Formula	Symmetry	Functional	Remark	Result	experiment
Ca2Au3Sb	#69	r²SCAN	-	crystal density 9.08 g cm⁻³	-
ZnWO4	P2/c	r2SCAN+U	-	crystal density 7.91 g cm⁻³; decomposition energy (negative if stable) -52 meV/atom	density = 7.872 g/cm³ (sanmartinite (wolframite type), 298 K, X-ray density, X-ray diffraction)
SnW3S3Se5	#156	r2SCAN+D3(BJ)	-	crystal density 7.786 g cm⁻³; average nearest-neighbor distance 2.523 Å; lattice parameter along the a axis 3.353 Å; lattice constant c 25.44 Å; average of the 6 shortest interatomic distances from the Sn site 2.532 Å	-
Mg2Si2As3P	C2	r²SCAN	-	crystal density 3.29 g cm⁻³; decomposition energy (negative if stable) 2 meV/atom; cohesive energy per atom 3.54 eV/atom	-
amorphous Co72Fe15B13	-	r²SCAN	a learned potential made the glass	mass per unit volume 8.354 g cm⁻³; mean coordination number (MCN) 12.3; average nearest-neighbor bond length 2.451 Å; formation energy relative to the pure elements 0.0462 eV/atom	-
EuCd	Pm-3m	r²SCAN	-	crystal density 7.36 g cm⁻³; decomposition energy (negative if stable) -58 meV/atom; cohesive energy per atom 2.02 eV/atom; DOS at the Fermi level 0.72 per eV per atom	-
FeRhO3	#33	r2SCAN+U	-	crystal density 6.86 g cm⁻³; decomposition energy (negative if stable) 33 meV/atom	-
V4Fe5Al	#123	GGA-PBEsol	-	crystal density 7.440 g cm⁻³; average nearest-neighbor distance 2.438 Å; lattice parameter along the a axis 2.828 Å; lattice constant c 14.23 Å; average of the 14 shortest interatomic distances from the Al site 2.638 Å	-
Al4SnSiSe2	#82	HSE	-	crystal density 3.421 g cm⁻³; average nearest-neighbor distance 2.484 Å; lattice parameter along the a axis 5.827 Å; lattice constant c 11.80 Å; average distance between Si and its 4 nearest neighbours 2.433 Å; average distance between Sn and its 4 nearest neighbours 2.597 Å	-
FeGa3	#136	r²SCAN	-	crystal density 7.08 g cm⁻³; decomposition energy (negative if stable) -18 meV/atom; cohesive energy per atom 3.40 eV/atom	-
LiBeTiF7	#146	r²SCAN	-	crystal density 2.15 g cm⁻³; decomposition energy (negative if stable) 25 meV/atom; cohesive energy per atom 5.13 eV/atom	-
NiPt3Si4	#6	r²SCAN	-	crystal density 10.97 g cm⁻³; decomposition energy (negative if stable) 4 meV/atom; cohesive energy per atom 5.68 eV/atom; DOS at the Fermi level 0.25 per eV per atom	-
rock salt ZnS	-	r²SCAN	-	crystal density 4.99 g cm⁻³; decomposition energy (negative if stable) 311 meV/atom; cohesive energy per atom 2.88 eV/atom	ZnS (phase not stated): density = 4 g/cm³, cohesive energy = 3.16 eV per atom
non-crystalline Ni71Cu20Si9	-	r²SCAN	a learned potential made the glass	mass per unit volume 8.618 g cm⁻³; mean coordination number (MCN) 12.2; average nearest-neighbor bond length 2.481 Å; formation energy relative to the pure elements -0.003 eV/atom	-
Hf2TaW3Sn2	#8	GGA-PBEsol	-	crystal density 14.78 g cm⁻³; average nearest-neighbor distance 2.767 Å; lattice parameter along the a axis 9.027 Å; lattice constant b 6.774 Å; lattice constant c 10.01 Å; ∠(a, c) of the conventional cell 103.1 degrees	-
B4As3P	#31	r²SCAN	-	crystal density 4.72 g cm⁻³; cohesive energy per atom 4.76 eV/atom	-